DFT results

1. Tl₅VO₅ (space group P1): r2SCAN+rVV10, quasi-harmonic to first order, at constant pressure, with the electrons' part, if any heat capacity at constant pressure at room temperature (r2SCAN) 243 J/(mol K)
2. La₆FeSn₂ (space group Fm-3m): r2SCAN, quasi-harmonic to first order, at constant pressure, with the electrons' part, if any heat capacity at constant pressure at room temperature (r2SCAN) 229.5 J/(mol K)